Calculated properties

Calculations on LiCaSi2 (Pnma, no. 62) with r²SCAN yield an EFG tensor eigenvalue Vzz for Li of 0.07 ×10²¹ V/m², an EFG asymmetry parameter η at the Li site of 0.83, an abs(CQ) for Li of 0.067 MHz, a highest NQR transition frequency for Li of 0.037 MHz, an EFG tensor eigenvalue Vzz for Ca of 1.78 ×10²¹ V/m² and an EFG asymmetry parameter η at the Ca site of 0.95.
Calculations on ZrRuFeSn (F-43m) with r²SCAN yield a ΔEf of -0.32 eV/atom.
Calculations on Zn11In3 (Immm, no. 71) with r²SCAN yield a hyperbolic window width of 0.00 eV and an average interband ε₂ between 800 and 2500 nm of 82.
With r²SCAN, we obtain for the (100) surface of TiW3N4 (Pm-3m) (remark: perhaps lowered by a distortion) a γ_surf of 0.39 J m-2.
With r²SCAN+rVV10, we obtain for rhombohedral silver antimony telluride an interband contribution to ε2 at 0.5 eV of 0.02, an interband contribution to ε2 at 0.75 eV of 1.3, an interband contribution to ε2 at 1 eV of 14, an interband contribution to ε2 at 1.25 eV of 41, an interband contribution to ε2 at 1.5 eV of 58 and an interband contribution to ε2 at 2 eV of 78.
Calculations on CdZnS2 (P-4m2) with r²SCAN yield a highest electromechanical coupling k² in the thickness-shear mode of 2.4 %, a maximum effective transverse piezoelectric coefficient e31,f of 0.27 C m⁻² and a maximum energy harvesting figure of merit of 0.89 GPa.
With r²SCAN, we obtain for Ni5Al6 (Immm, no. 71) a stiffness coefficient c11 of 290 GPa, a stiffness coefficient c12 of 128 GPa, a stiffness coefficient c13 of 57.0 GPa, a stiffness coefficient c22 of 226 GPa, a stiffness coefficient c23 of 129 GPa and a stiffness coefficient c33 of 282 GPa.
With r²SCAN+rVV10, we obtain for amorphous Al52Ta18Ti17Si13 oxide (remark: a learned potential made the glass) a mean Born charge of Al of 3.01 e, a mean Born charge of O of -2.05 e, a mean Born charge of Si of 3.60 e, a mean Born charge of Ta of 5.34 e and a mean Born charge of Ti of 4.45 e.
With r²SCAN+U, we obtain for Fe5O7F3 (Pmn21, no. 31) an electron effective mass m* of 3.90 mₑ.
Calculations on BiAsSe3 (P21/m, no. 11) with r²SCAN + SOC (remark: The undoped crystal's own electrons and holes change the coefficient by 10 μV/K or more up to 10¹⁸ per cm³ at 300 K, up to 10¹⁹ at 600 K and up to 10²⁰ at 900 K, and the second set's often at heavier doping and lower temperature too. Those values hang on the gap, and on giving electrons and holes the same relaxation time. r2SCAN usually makes a gap too narrow. HSE06 gives these bands a gap of 0.30 eV) yield an intrinsic Seebeck coefficient along the least conductive principal axis at 300 K of -24 μV K⁻¹, an intrinsic Seebeck coefficient along the least conductive principal axis at 600 K of -87 μV K⁻¹ and an intrinsic Seebeck coefficient along the least conductive principal axis at 900 K of -45 μV K⁻¹.
With HSE, we obtain for O_i–H_i in bixbyite indium(III) oxide (Ia-3, no. 206) an association energy for EF at midgap (positive = bound) of 0.15 eV, an association energy for EF at the CBM (positive = bound) of 1.31 eV and an association energy for neutral pair from neutral constituents (positive = bound) of 0.56 eV.
With r²SCAN, we obtain for S_Te in rock-salt tin(II) telluride (1 out of 16) (remark: doubtful: the cells may differ in a second way, such as a distortion that only some of them made, so their differences needn't come from the stated change) a unit-cell edge length a of 6.387 angstrom, a doped-site bond distance d_avg, averaged over the 6 nearest neighbours of 3.130 angstrom and a ΔV_atom/V_atom of 0.703 %.
Calculations on SnIBr2 (C2/m) with HSE06+D3 yield an atomic volume of 47.2 Å³ per atom.
Calculations on ordered CsBa0.5Sr0.5TeF (P4mm, no. 99) (at 1.5 GPa) with r²SCAN yield an atomic volume of 31.6 Å³ per atom.
With r²SCAN + SOC, we obtain for Li4Pt3Si (R32) (remark: The undoped crystal's own electrons and holes change the coefficient by 10 μV/K or more up to 10²¹ per cm³ at 300 K, up to 10²¹ at 600 K and up to 10²¹ at 900 K, and the second set's often at heavier doping and lower temperature too. Those values hang on the overlap, and on giving electrons and holes the same relaxation time. HSE06 gives these bands no gap) an intrinsic σ/τ along the a axis at 300 K of 170 ×10¹⁸ per Ω m s, an intrinsic σ/τ along the a axis at 600 K of 170 ×10¹⁸ per Ω m s, an intrinsic σ/τ along the a axis at 900 K of 180 ×10¹⁸ per Ω m s, a ratio of c-axis electrical conductivity to relaxation time at 300 K without doping of 160 ×10¹⁸ per Ω m s, a ratio of c-axis electrical conductivity to relaxation time at 600 K without doping of 150 ×10¹⁸ per Ω m s and a ratio of c-axis electrical conductivity to relaxation time at 900 K without doping of 150 ×10¹⁸ per Ω m s.
With r²SCAN+rVV10, we obtain for yttrium(III) sulfide (C2/c, no. 15) a minimum Y–S interatomic distance of 2.68 angstrom.
Calculations on KAgFe2I8 (P-3, no. 147) with r²SCAN+U+rVV10 yield a number of 5p electrons per iodine atom in filled states of 5.4 and an occupied I 5p band center relative to the valence band maximum of -1.83 eV.
Calculations on Li on Sr's site in SrCu2GeSe4 (Ama2) with r²SCAN with HSE06 band edges yield a charge-state transition level (0/-) referenced to the VBM of 0.09 eV and a charge-state transition level (0/-) under the CBM of 1.61 eV.
Calculations on In3Al2N4Sb (R3m, no. 160) with HLE17 yield a theoretical band gap Eg of 0.00 eV.
With r²SCAN, we obtain for WCo5Ga4 (P4/mmm, no. 123) a worst-axis ρ0λ of 44.6 ×10⁻¹⁶ Ω m² and a degree of transport spin polarisation of 1 %.
Calculations on YBeAlO4 (Pnma) (temperature: 300) with Boltzmann equation in PET-MAD, on a structure that the potential relaxed and DFT didn't yield a coherence (tunnelling) conductivity normalised to total κL at 300 K (BTE, MLIP force constants) of 6.67 %, a Γ_4ph/Γ_total of heat-carrying modes (300 K, BTE, ML potential) of 3.9 %, a MLIP-BTE mean free path Λ50 at 50% thermal conductivity accumulation at 300 K of 41.9 nm, a MLIP lattice thermal conductivity in the a direction at 300 K from the phonon BTE of 9.19 W/m-K, a b-axis lattice thermal conductivity at 300 K (machine-learned interatomic potential, phonon BTE) of 7.75 W/m-K and a lattice contribution to the c-axis thermal conductivity at 300 K from Boltzmann transport theory with a machine learning potential (MLP) of 8.69 W/m-K.
With r²SCAN+rVV10, we obtain for tin tetrafluoride (I4/mmm, no. 139) (at a temperature of 300 K) an a-axis lattice thermal conductivity of 8.0 W/m-K, a κ_lat (b axis) of 8.0 W/m-K and a LTC along the c-axis of 2.1 W/m-K.
Calculations on Cr7Ge (Im-3m, no. 229) (far configuration) with MS-PBEl (remark: doubtful) yield a near-Fermi-level density of states (DOS, window half-width ≈ 0.4 eV) of 0.492 states/eV per atom, a spin polarization near the Fermi level of -76.06 %, a total spin magnetic moment of the cell of 4.243 Bohr magnetons and a largest on-site spin moment of 2.355 Bohr magnetons.
With r²SCAN+U, we obtain for AuCrO4 (P21/m) a theoretical volume deformation potential of the band gap aV of 0.15 eV and a theoretical aV (lowest direct gap) of 0.09 eV.